ZrMnCo3Cu (space group R3m) was studied in AM05 (remark: doubtful: it includes the strain energy of another functional's geometry), where its energy of mixing from ZrCo4Cu and ZrMn4Cu in the F-43m structure equals -15.49 meV/atom.
Within r²SCAN+rVV10, a CuInSe<sub>2</sub>(110) (I-42d)/BAs(110) (F-43m) junction is found to have a work of separation of 0.938 J/m², a shortest distance across of 2.03 Å and an interface dipole of -0.354 eV.
Within HSEsol, SnGe<sub>2</sub>C (space group R3m, no. 160) is found to have a lowest optical phonon at the zone centre (negative if imaginary) of 78.85 cm⁻¹.
WMoO4 (space group Cmmm) was studied in r²SCAN+U, where its bulk over shear modulus equals 2.35, its longitudinal sound speed equals 6.74 km/s, its transverse sound speed equals 3.51 km/s, its mean sound speed equals 3.93 km/s, its Debye temperature equals 514 K and its minimum lattice thermal conductivity equals 1.5 W/(m K).
the hafnium gallium oxide Hf<sub>6</sub>Ga<sub>2</sub>O (space group Fm-3m, no. 225) was studied in DFT-r2SCAN, where its density equals 12.44 g/cm³, its energy above competing phases equals 173 meV/atom and its cohesive energy equals 5.97 eV/atom.
Pt6AgZn10 (space group P-31m) was studied in DFT-r2SCAN, where its formation energy equals -0.4 eV/atom.
Within r²SCAN+U, Ba2Mn2F11 (space group P32) is found to have a bulk modulus of 40 GPa.
Within r²SCAN with HSE06 band edges, V on Cu's site in BaCu6Ge2S8 (space group Pbcm) (site 8e at 0.05 0.0 0.63) (remark: further charges may be stable) is found to have an emission width at 300 K (electron capture at charge +2) of 0.27 eV.
Within DD-RSH-CAM, N on Ga's site in Ga7BN8 (space group Cm) (site 4b at 0.27 0.25 0.51) (remark: further charges may be stable) is found to have a relaxation energy (hole capture at charge 0) of 0.63 eV, a mean phonon energy (hole capture at charge 0) of 71 meV and a lower bound on the Huang Rhys factor (hole capture at charge 0) of 8.9.
Holes in lithium magnesium vanadium oxide LiMgVO<sub>4</sub> (space group Cmcm, no. 63) was studied in HSE06 with spin–orbit coupling, where its Seebeck coefficient at 600 K (doping 1e+18 per cm³) equals 725 μV/K, its Seebeck coefficient at 600 K (doping 1e+19 per cm³) equals 527 μV/K, its Seebeck coefficient at 600 K (doping 1e+20 per cm³) equals 333 μV/K and its Seebeck coefficient at 600 K (doping 1e+21 per cm³) equals 166 μV/K.
NiPSe<sub>3</sub> (space group C2/m, no. 12) was studied in DFT-HSE06, where its calculated layer band gap equals 2.59 eV.
La3GeS6 (space group Cmc21) was studied in r²SCAN+rVV10, where its formation energy equals -1.9 eV/atom.
Within r²SCAN+rVV10, the (2 0 -1) face of barium magnesium aluminum arsenide Ba<sub>2</sub>MgAl<sub>2</sub>As<sub>4</sub> (space group C2/m, no. 12) (terminated by a half-occupied layer of Mg over As) is found to have a calculated gap at face of 0.59 eV.
Au<sub>2</sub>BaGeSe<sub>3</sub>S (space group P1, no. 1) was studied in r²SCAN+rVV10, where its distance to the next valence band equals 1.14 eV.
Within r²SCAN+U, the strontium iron plutonium oxide SrFePuO<sub>5</sub> (space group C2/c, no. 15) is found to have a sizes of spin moments (with spin-orbit coupling, Fe) of 3.75 μB and a sizes of spin moments (with spin-orbit coupling, Pu) of 2.55 μB.
Within r²SCAN+rVV10, Y4CoSc3W4O24 (space group Cc) is found to have a volume of 12 Å³/atom.
Within r²SCAN with HSE06 band edges, S vacancy in Sc2O2S (space group P63/mmc) (remark: further charges may be stable) is found to have an emission width at 300 K (hole capture at charge +1) of 0.51 eV.
Within r²SCAN+rVV10, MoTeS on ZrSe2 is found to have a binding energy of 15.66 meV/Å², a spacing of 3.342 Å and an interface dipole of 0.008 eV.
the barium calcium plutonium oxide BaCaPuO<sub>6</sub> (space group P-31c, no. 163) was studied in r²SCAN shifted to the HSE06 gap with spin–orbit coupling, where its refractive index at long wavelengths equals 2.04, its electronic permittivity equals 4.18, its refractive index at 589 nm equals 2.32, its birefringence at long wavelengths equals 0.068, its birefringence at 589 nm equals 0.046 and its onset of direct absorption at 1 per μm equals 2.15 eV.
the yttrium gold selenide YAuSe<sub>2</sub> (space group Ima2, no. 46) was studied in DFT-r2SCAN, where its bulk over shear modulus equals 1.96, its longitudinal sound speed equals 3.36 km/s, its transverse sound speed equals 1.85 km/s, its mean sound speed equals 2.06 km/s, its Debye temperature equals 213 K and its minimum lattice thermal conductivity equals 0.47 W/(m K).
RbSbSeS (space group P-1, no. 2) was studied in r²SCAN+rVV10, where its energy above hull equals 17 meV/atom, its cohesive energy equals 3.18 eV/atom, its density equals 3.96 g/cm³ and its formation energy with spin-orbit coupling equals -0.823 eV/atom.
Within DFT-r2SCAN, C2 Cu1 Sn1 Zr4 (space group P-6m2) is found to have a mean Bader basin volume (Zr) of 14.0 Å³, a mean Bader basin volume (Cu) of 21.8 Å³, a mean Bader basin volume (Sn) of 28.6 Å³ and a mean Bader basin volume (C) of 14.8 Å³.
SbTeI (space group C2/m, no. 12) (at 300 K) was studied in r²SCAN+rVV10, where its frequency below which heat is carried in 100 nm grains (50%) equals 36 cm-1 and its frequency below which heat is carried in 100 nm grains (90%) equals 125 cm-1.
the Hf-Fe-In compound HfFe<sub>4</sub>In (space group F-43m, no. 216) was studied in DFT-r2SCAN, where its absorption of a small sphere in water (400 to 700 nm) equals 15 μm²/μm³ and its absorption of a small sphere in water (700 to 1350 nm) equals 5.3 μm²/μm³.
The (1 1 0) face of Sr-Pd-Ag compound Sr<sub>2</sub>PdAg (space group Fm-3m, no. 225) (5.3 Å film) was studied in DFT-r2SCAN (remark: doubtful), where its work function equals 2.3 eV.
Pmmn Cu3Sn(001) on Fm-3m MgO(100) was studied in r²SCAN+rVV10, where its shortest distance across equals 2.37 Å and its interface dipole equals 1.20 eV.
Within r²SCAN+rVV10, the gallium aluminum telluride Ga<sub>2</sub>AlTe<sub>3</sub> (space group C2/m, no. 12) is found to have a bulk over shear modulus of 1.64, a longitudinal sound speed of 2.89 km/s, a transverse sound speed of 1.68 km/s, a mean sound speed of 1.86 km/s, a Debye temperature of 177 K and a minimum lattice thermal conductivity of 0.35 W/(m K).
the Nb-Fe-Al compound NbFe<sub>8</sub>Al<sub>3</sub> (space group P3m1, no. 156) was studied in DFT-r2SCAN, where its elastic constant (C11) equals 256 GPa, its elastic constant (C12) equals 78.5 GPa, its elastic constant (C13) equals 71.6 GPa, its elastic constant (C33) equals 278 GPa, its elastic constant (C44) equals 58.4 GPa and its elastic constant (C14) equals -1.5 GPa.
Within DFT-r2SCAN, the zirconium nickel boride ZrNiB<sub>4</sub> (space group Pbam, no. 55) is found to have a nearest neighbours (B–B) of 1.70 Å, a nearest neighbours (Ni–B) of 2.17 Å and a nearest neighbours (Zr–B) of 2.50 Å.
Sc<sub>4</sub>BBr<sub>2</sub>Cl<sub>3</sub> (space group C2/m, no. 12) was studied in DFT-r2SCAN, where its electrons per atom (filled shells, Cl 3p) equals 5.5 and its band centre from the Fermi level (filled shells, Cl 3p) equals -6.03 eV.
The (1 1 1) face of double perovskite NbYBa<sub>2</sub>O<sub>6</sub> (terminated by a half-occupied layer of Y over BaO<sub>3</sub>, from the bulk band edges) was studied in DFT-r2SCAN, where its surface electron affinity equals -0.4 eV.
Within HSE06 with spin–orbit coupling, electrons in AlAgSiS<sub>4</sub> (space group I-4, no. 82) is found to have a Seebeck coefficient at 600 K (doping 1e+18 per cm³) of -542 μV/K, a Seebeck coefficient at 600 K (doping 1e+19 per cm³) of -350 μV/K, a Seebeck coefficient at 600 K (doping 1e+20 per cm³) of -198 μV/K and a Seebeck coefficient at 600 K (doping 1e+21 per cm³) of -91 μV/K.